crystal, symmetry, theory, remark, result
trigonal potassium gadolinium zirconium sulfide KGdZr4S6, #164, r²SCAN, -, unit-cell volume 241.8 Å³; number of atoms in the cell 12
TiW6, R-3m, MACE-MPA-0 (machine-learned potential), -, "unit-cell volume (hexagonal axes, Z = 3) 337.1 Å³"
orthorhombic Ca3MgS2O2, #65, GGA-PBEsol, -, unit-cell volume 281.8 Å³; number of formula units Z 2
HgPtCl6, R3, r2SCAN+rVV10, -, "unit-cell volume (hexagonal axes, Z = 3) 600.0 Å³"
tetragonal In3BN2P2, #115, LAK, -, unit-cell volume 138.7 Å³; number of atoms in the cell 8
MnCu, R-3m, PET-OMat-S (machine-learned potential), not the ground state, "unit-cell volume (hexagonal axes, Z = 3) 72.50 Å³; volume per atom 12.08 Å³"
hexagonal Be3Mg intermetallic, #187, PET-OMAD-S (machine-learned potential), -, unit-cell volume 45.99 Å³; number of atoms in the cell 4
monoclinic Sb2AsSe2, #12, r2SCAN+rVV10, -, unit-cell volume 532.0 Å³; number of atoms in the cell 20
orthorhombic hafnium titanium germanide HfTiGe2, #51, GGA-PBEsol, -, unit-cell volume 135.2 Å³; number of formula units Z 2
hexagonal titanium molybdenum nitride TiMo2N3, #187, GGA-PBEsol, -, unit-cell volume 116.3 Å³; number of formula units Z 2
cubic sodium oxide, #225, r²SCAN, -, unit-cell volume 166.2 Å³; number of atoms in the cell 12
orthorhombic hafnium iridium silicide Hf2IrSi, #38, rev-vdW-DF2, -, unit-cell volume 143.3 Å³; number of atoms in the cell 8
UB6, Pm-3m, r²SCAN, -, unit-cell volume 68.39 Å³; number of atoms in the cell 7
aragonite calcium carbonate, -, GGA-PBE, -, unit-cell volume (20 atoms) 233.8 Å³
Li2MgBr4, Cmmm, r²SCAN, -, unit-cell volume (Z = 2) 328.1 Å³
tetragonal tin hafnium oxide SnHfO4, #109, r²SCAN, -, unit-cell volume (Z = 4) 295.4 Å³